Q: What does PET-OMat-S+D3(BJ) (machine-learned potential) give for ZrSn3S8 (space group R-3m, #166)?
A: The unit cell volume (hexagonal axes) is 827.7 Å³, the number of atoms in the cell is 36 and the volume per atom is 22.99 Å³.

Task: estimate the PBEsol result for WC-type vanadium nitride.
Answer: volume of the unit cell 16.67 Å³ and number of atoms in the cell 2

Q: What does r²SCAN+SOC give for BaCaPd2Al4 (space group Amm2)?
A: The volume of the conventional unit cell is 361.5 Å³, the number of formula units Z is 2 and the volume per atom is 22.59 Å³.

Q: What does MACE-MPA-0 (machine-learned potential) give for BaSrAl4S4Se4 (space group C222, #21)?
A: The cell volume V is 756.4 Å³ and the number of atoms in the cell is 28.

Q: What does PBE give for SrAu5 (space group P6/mmm, #191)?
A: The unit cell volume is 131.4 Å³ and the number of atoms in the cell is 6.

Q: What does r²SCANh give for chalcopyrite TlAgS2?
A: The unit cell volume is 409.4 Å³ and the number of atoms in the cell is 16.

Task: estimate the PBEsol result for Hf3S (space group P6322).
Answer: unit cell volume 161.3 Å³, number of atoms in the cell 8 and volume per atom 20.16 Å³

Q: What does r²SCAN give for TlBa6Lu2Ta3O18 (space group C2/m, #12)?
A: The conventional cell volume (Z = 2) is 890.4 Å³ and the volume per atom is 14.84 Å³.

Q: What does PBEsol give for SrY2F8 (space group C2/m, #12)?
A: The unit-cell volume is 286.5 Å³ and the number of atoms in the cell is 22.

Task: estimate the LAK result for BeAu2 (space group I4/mmm, #139).
Answer: unit cell volume (6 atoms) 91.89 Å³

Task: estimate the r²SCAN+SOC result for BaMgCu2P2 (space group P-3m1, #164).
Answer: volume of the unit cell 112.3 Å³ and number of atoms in the cell 6

Task: estimate the r²SCAN result for BaPtCl6 (barium hexachloroplatinate) (space group R-3, #148).
Answer: unit cell volume (hexagonal axes) 607.7 Å³ and number of atoms in the cell 24

Task: estimate the PBEsol result for In2SbAs (space group P-4m2, #115).
Answer: conventional cell volume 125.4 Å³ and number of formula units Z 1

Q: What does PBEsol give for alpha-magnesium hydride?
A: The conventional cell volume is 60.17 Å³, the number of formula units Z is 2 and the volume per atom is 10.03 Å³.

Q: What does HSE06 give for HfZr2B6 (space group P6/mmm, #191)?
A: The unit cell volume (9 atoms) is 90.54 Å³ and the volume per atom is 10.06 Å³.

Q: What does r²SCAN give for SrZnOsO4 (space group I4mm)?
A: The unit-cell volume is 180.5 Å³ and the number of atoms in the cell is 14.

Q: What does HSEsol+SOC give for CsRhS2 (space group R3m, #160)?
A: The volume of the unit cell (hexagonal axes, 12 atoms) is 258.3 Å³.

Q: What does r²SCAN+rVV10 give for Bi2PdO4 (space group P4mm, #99)?
A: The volume of the conventional unit cell (Z = 1) is 109.8 Å³ and the volume per atom is 15.68 Å³.

Q: What does optB86b-vdW give for wolframite-type magnesium molybdate?
A: The unit cell volume (Z = 2) is 131.2 Å³.

Q: What does r²SCAN give for TaAl (space group Cmcm)?
A: The unit cell volume is 132.2 Å³ and the number of formula units Z is 4.

Q: What does r²SCAN give for HfWO5 (space group I4mm, #107)?
A: The cell volume is 268.4 Å³ and the number of formula units Z is 2.

Task: estimate the r²SCAN result for Sc3Pd (space group Cmcm, #63).
Answer: unit cell volume (Z = 4) 350.6 Å³

Q: What does sX-LDA give for AgCd2InSe4 (space group I-42m, #121)?
A: The unit cell volume is 441.2 Å³, the number of formula units Z is 2 and the volume per atom is 27.57 Å³.

Q: What does r²SCAN give for TiRh8 (space group I4/mmm, #139)?
A: The unit cell volume is 249.4 Å³, the number of formula units Z is 2 and the volume per atom is 13.85 Å³.